We ran r2SCAN + SOC on C19H18FNO (P21) and found that its valence-band spin-splitting energy is 0.00 meV and its spin-orbit-induced spin splitting in the conduction band is 0.00 meV.

When C16H20INO2 (P-1) is calculated with r2SCAN + SOC, the valence-band spin-splitting energy is 0.00 meV, the linear-in-k valence-band spin-splitting parameter is 0.00 eV Å, the spin-orbit-induced spin splitting in the conduction band is 0.00 meV and the conduction-band spin-splitting coefficient α is 0.00 eV Å.